Calculated properties

Crystal  Theory  Remark  ΔE_form [eV atom⁻¹]
Si–Mg–Ti–O glass (26.9 at.% Si, 6 at.% Mg, 2.5 at.% Ti and 64.7 at.% O)  r2SCAN  a learned potential made the glass  -2.923
a-Si0.61Al0.39O1.805  r2SCAN  a learned potential made the glass  -2.966
a-Si0.06As0.11Sb0.13Se0.161S0.539  r²SCAN+D3  a learned potential made the glass; the network and its density may be an artifact of the potential  -0.169
a-SiAlYOxNy (Si:Al:Y = 49:33:18, O:N = 92:8)  r2SCAN  a learned potential made the glass  -2.961